When Sn2BeMgP2As2 (P1, triclinic) is calculated with PET-OMat-S (machine-learned potential), the unit-cell volume (Z = 1) is 192.3 Å³ and the volume per atom is 24.03 Å³.

We ran GGA-PBE on MgRhAs2 (R3m) and found that its unit-cell volume (hexagonal axes, Z = 3) is 286.9 Å³ and its volume per atom is 23.91 Å³.